Computed values

According to r2SCAN+rVV10 with HSE06 band edges, the In2Se3-oct/GeI₂ vdW heterojunction (remark: this method failed a lab check: barrier for holes) has a hole barrier from the lower sheet into the upper of 0.572 eV.
At the r2SCAN+rVV10 with HSE06 band edges level, the ZrS₃/WTeSe vdW heterojunction (remark: this method failed a lab check: barrier for holes) shows a hole barrier from the lower sheet into the upper of 1.18 eV.
According to r2SCAN+rVV10 with HSE06 band edges, the TiNBr/CdPSe₃ vdW heterojunction (remark: this method failed a lab check: barrier for holes) has a hole barrier from the lower sheet into the upper of 0.706 eV.
According to r2SCAN+rVV10 with HSE06 band edges, the MoₓW₁₋ₓTe₂ (x = 0.25)/phosphorene vdW heterojunction (remark: this method failed a lab check: barrier for holes) has a hole barrier from the lower sheet into the upper of -0.475 eV.